DFT results

Calculations on orthorhombic CuGaSn (Fmmm) with PBEsol yield a lowest optical phonon at the zone centre (negative if imaginary) of 73.93 cm⁻¹. With PBEsol, we obtain for orthorhombic HfSnO<sub>4</sub> (Cmmm) ((001)-plane biaxial strain: -3%) a lowest optical phonon at the zone centre (negative if imaginary) of 60.42 cm⁻¹.